| Crystal | Symmetry | Functional | Result |
|---|---|---|---|
| hafnium zinc germanide (HfZnGe2) | P4/nmm, no. 129 | r2SCAN | shear modulus 69 GPa; Young's modulus E 173 GPa |
| CrGeS3 | P2_1/m, no. 11 | r2SCAN+rVV10 | mean phonon frequency 229 1/cm; θD (from mean phonon frequency) 439 K; largest phonon band gap 0 1/cm; zero-point energy 42.5 meV per atom; isochoric specific heat capacity (298 K) 0.505 J g⁻¹ K⁻¹ |